DFT results

gamma-LiFeO2 [I4_1/amd]
functional: r²SCAN
total spin moment per formula unit: 0.00 μB

CsKSr2Cl6 [Pmmn]
functional: r2SCAN+rVV10
total spin moment per formula unit: 0.00 μB

CrVO4-type InPO4 [Cmcm]
functional: B3LYP
total spin moment per formula unit: 0.00 μB

Rb2AlH5 [P4/mmm]
functional: r²SCAN
total spin moment per formula unit: 0.00 μB